crystal  space group  theory  result
matlockite-type BaClF  -  r2SCAN meta-GGA  volume of the unit cell 140.5 Å³; number of atoms in the cell 6; volume per atom 23.41 Å³
HgBa₂H₆  I4/mmm  r2SCAN meta-GGA  volume of the unit cell (Z = 2) 270.5 Å³
Ni₅Ta  P6̄2m  GGA-PBEsol  volume of the unit cell (6 atoms) 68.37 Å³
YLaO₃  P2₁/m  MACE-MPA-0 (machine-learned potential)  volume of the unit cell 190.2 Å³; number of formula units Z 2; volume per atom 19.02 Å³
HgCdTe₂  P4̄m2  Stillinger-Weber (force field)  volume of the unit cell 135.4 Å³; number of atoms in the cell 4
ScGeO  P4/nmm  r2SCAN meta-GGA  volume of the unit cell (Z = 2) 93.78 Å³; volume per atom 15.63 Å³
CsSr3Zn3Si20  P42/mmc  r2SCAN meta-GGA  volume of the unit cell 1119 Å³; number of atoms in the cell 54
Ba₂C₃  Pnnm  revTPSS  volume of the unit cell 232.5 Å³; number of formula units Z 2; volume per atom 23.25 Å³